DFT results

1. Ag2HgS3SeSi (Cm, No. 8): HSE06 cell volume (Z = 2) 373.6 Å³
2. AsCsKP2 (Fmmm, No. 69): r²SCAN+rVV10 conventional cell volume 1320 Å³, number of formula units Z 8, volume per atom 32.99 Å³
3. Hf3Pt3Zr2 (P63/mcm, No. 193): r²SCAN unit cell volume 311.4 Å³, number of atoms in the cell 16
4. orthorhombic perovskite HoO3Ti: r²SCAN unit cell volume (Z = 4) 227.0 Å³, volume per atom 11.35 Å³